r2SCAN, with faces that a learned potential relaxed and DFT didn't gives L12 Pt3Ti an E_form of a 5 nm particle from MLFF-relaxed slabs not re-relaxed in DFT of -0.608 eV atom⁻¹. r2SCAN+rVV10, with faces that a learned potential relaxed and DFT didn't predicts that CeMgPd (space group P-62m) has an E_form of a 5 nm particle from MLFF-relaxed slabs not re-relaxed in DFT of -0.354 eV atom⁻¹. r2SCAN, with faces that a learned potential relaxed and DFT didn't predicts that NbCo6Sn3 (space group P63/m) has an E_form of a 5 nm particle from MLFF-relaxed slabs not re-relaxed in DFT of 0.334 eV atom⁻¹.